CoPt3 (space group I4/mmm, tetragonal) by r2SCAN -> magnitude of the Co spin magnetic moment with spin-orbit coupling 2.21 Bohr magnetons, magnitude of the Pt spin magnetic moment with spin-orbit coupling 0.28 Bohr magnetons, total m_s (with SOC) 2.88 μB per formula unit
In2ZrF6 (space group P-3m1, trigonal), under biaxial strain of -3.6% in the (0001) plane by LDA -> strain energy 7.223 meV per atom, average in-plane stress (σ_xx + σ_yy)/2 (tensile > 0) -1.817 GPa